Computed values

Fe5Ga2Si (space group P4/mmm), (111) surface / r2SCAN meta-GGA / work function Φ: 4.33 eV
MgHfAs2 (11-20) surface (space group R3m), t_film = 9.5 Å / r2SCAN+SOC / work function Φ: 4.49 eV
cubic FeGe (111) surface, outermost layer Fe, subsurface Ge / r2SCAN meta-GGA / work function Φ: 4.31 eV
Sc5SiSe4 (100) surface (space group I4/m), outermost layer Se, subsurface Sc / r2SCAN meta-GGA / work function Φ: 2.92 eV
Ti2W (010) surface (space group P2_1/m), t_film = 8.9 Å / HSE06 hybrid DFT / work function Φ: 4.32 eV
Ni2AuSn4 (11-20) surface (space group R-3m), t_film = 6.3 Å / HSE06 hybrid DFT / work function Φ: 4.37 eV
HfPbS2Te2, sheet / WC / work function Φ: 5.77 eV
HoCuPb (0001) surface (space group P6_3mc), outermost layer Ho, subsurface Pb / r2SCAN meta-GGA / work function Φ: 3.35 eV
ordered CuTe0.5S0.5 (100) surface (space group Pca2_1) / r2SCAN meta-GGA / work function Φ: 4.57 eV
Ba2PdO2F2 (001) surface (space group I4/mmm), outermost layer half a layer of F, subsurface Ba / r2SCAN meta-GGA / work function Φ: 4.28 eV
Li2CaB3 (130) surface (space group Cmcm) / r2SCAN+rVV10 / work function Φ: 3.13 eV
kagome CsTi3Bi5 (0001) surface / r2SCAN+rVV10 / work function Φ: 2.41 eV
La5P4Se (010) surface (space group Immm), outermost layer La5P4Se, subsurface La5P4Se / r2SCAN+rVV10 / work function Φ: 3.03 eV
MgAg2Cu (100) surface (space group I-4m2), t_film = 9.8 Å / DFT (PBEsol) / work function Φ: 4.06 eV
Mn2NbAl (110) surface (space group Fm-3m), outermost layer Mn2NbAl, subsurface Mn2NbAl / r2SCAN meta-GGA / work function Φ: 4.32 eV
Mn2Pt5Ga (110) surface (space group Cmmm) / r2SCAN meta-GGA / work function Φ: 4.68 eV
LaMg2Bi2 (space group P-3m1), (0001) surface / r2SCAN meta-GGA / work function Φ: 3.01 eV
Ti2MoGe6 (001) surface (space group C222) / r2SCAN meta-GGA / work function Φ: 4.00 eV
Fe5Co6Al (space group Immm), (011) surface, ending in half a plane of Fe over Co and Al / r2SCAN meta-GGA / work function Φ: 4.17 eV
Sc3ZrN4 (space group Cmmm), (201) surface / r2SCAN+rVV10 / work function Φ: 2.33 eV
RhAl2 (space group P-62m), (10-10) surface, 12.3 Å film / DFT (PBEsol) / work function Φ: 4.64 eV
NdPt2 (space group Fd-3m), (111) surface, ending in half a plane of Nd over Pt / r2SCAN meta-GGA / work function Φ: 3.68 eV
PdZn5 (110) surface (space group Amm2), t_film = 4.6 Å / r2SCAN meta-GGA / work function Φ: 4.45 eV
LaIr2In2 (100) surface (space group I4/mmm), t_film = 6.4 Å / HSEsol+SOC / work function Φ: 4.10 eV